First-principles data

Compound & Space group & System & Functional & Result & experiment \\
\hline
GeI$_2$La$_2$ & R-3m & oxygen at the iodine position, at the allowed chemical potentials that minimize its formation energy & r2SCAN+rVV10 with HSE06 band edges & formation energy (E$_F$ = E$_g$/2) 1.77 eV & - \\
CsK3Lu4Hf4O16 & C2/m & - & DFT (r2SCAN) & bulk modulus 53 GPa & - \\
Co (cobalt metal) & Pm-3n & - & rSCAN & net magnetic moment μ 1.86 μB/atom & Co (phase not stated): saturation moment per atom = 1.72 μB (at absolute zero) \\
Cu$_2$FeNa$_3$O$_6$ & C2/m & - & r2SCAN+U & enthalpy of formation -1.30 eV atom⁻¹ & - \\